Simulation summary

With r²SCAN+SOC, we obtain for A15 Ti$_{3}$Pd a unit cell volume (8 atoms) of 128.0 Å³. Calculations on Ba2Sr2O3 [Cmm2] with LAK yield a unit cell volume of 417.7 Å³ and a number of formula units Z of 2. Calculations on Ca$_{2}$As [#139] with DFT (PBE) yield a unit-cell volume of 331.2 Å³ and a number of atoms in the cell of 12. Calculations on Li$_{2}$HgSiS$_{2}$Se$_{2}$ [#5] with DFT (r2SCAN) yield a unit-cell volume (16 atoms) of 355.6 Å³ and a volume per atom of 22.22 Å³.